First-principles data

HSE06+SOC predicts that conduction electrons in tetragonal GaAs (P4_2/mnm) has a Seebeck coefficient at 600 K (doping 1e+18 per cm³) of -465 μV/K, a Seebeck coefficient at 600 K (doping 1e+19 per cm³) of -272 μV/K and a Seebeck coefficient at 600 K (doping 1e+20 per cm³) of -115 μV/K.

r2SCAN gives tetragonal Hf2FeNiBi2 (I-42d) (at T = 600 K) a cubic forces at classical thermal displacements percent of harmonic of 18, a four phonon percent of heat carrying phonons scattering of 8 and a tunnelling percent of conductivity of 5.

r2SCAN gives monoclinic ScHOSe (P2_1/m) (remark: without LO-TO splitting) a highest zone-center phonon of 3609 cm-1.

HSE06 predicts that Sr2YMn2GaO7 (Ima2) has a sizes of the largest moments within atomic spheres (Mn) of 4.02 μB.

PBEsol gives rhombohedral RbNa2Au3BiSb (R3m) a volume of 26.8 Å³/atom.

r2SCAN gives orthorhombic Ca3Pt4Zn4 (Immm) an interband ε2 (0.5 eV) of 50, an interband ε2 (0.75 eV) of 37, an interband ε2 (1 eV) of 27, an interband ε2 (1.25 eV) of 27, an interband ε2 (1.5 eV) of 27 and an interband ε2 (2 eV) of 16.

r2SCAN+U predicts that cubic Ba2PuTcO6 (Fm-3m) has a field gradient Vzz (Ba) of 0.42 ×10²¹ V/m², a field gradient's asymmetry (Ba) of 0.62, a quadrupole coupling size (Ba) of 2.37 MHz, a highest NQR line (Ba) of 1.26 MHz, a field gradient Vzz (Tc) of -1.27 ×10²¹ V/m² and a field gradient's asymmetry (Tc) of 0.48.

r2SCAN+rVV10 predicts that trigonal BaCaN (P3m1) has a width of hyperbolic range of 0.50 eV and a mean interband ε2 from 800 to 2500 nm of 2.0.

PET-OMat-S (machine-learned potential) predicts that monoclinic CoPt2PdGe4 (Pm) has a shear modulus (Hill average) of 51.41 GPa, a Young's modulus (Hill average) of 137.1 GPa, a Poisson's ratio (Hill average) of 0.333, a longitudinal speed of sound in a polycrystal of 4.313 km/s, a transverse speed of sound in a polycrystal of 2.158 km/s and an elastic Debye temperature of 286.6 K.

r2SCAN gives Sm2Zr3O9 (P-1) a formation energy of -3.76 eV/atom.

r2SCAN gives tetragonal HfTaAl6 (P4/mmm) a states at Fermi level with spin-orbit coupling of 0.19 per eV per atom and a cohesive energy with spin-orbit coupling of 4.78 eV/atom.

r2SCAN gives hexagonal Sc4AuSnC2 (P-6m2) a magnetic moment of 0.09 μB/atom.